{"formula": "Cu8SiSe6", "sg": "Pmn2_1", "case": "copper-on-silicon antisite defect", "xc": "r2SCAN with HSE06 band edges", "remark": "further charges may be stable; By its imaginary polar vibration the perfect crystal would distort at 0 K, and these numbers are for the undistorted form", "reorganization energy for hole capture by the q = -2 defect [eV]": 0.16, "average phonon energy for hole capture in charge state -2 [meV]": 12, "lower bound to the Huang-Rhys S factor for hole capture at a centre in charge state -2": 13.0}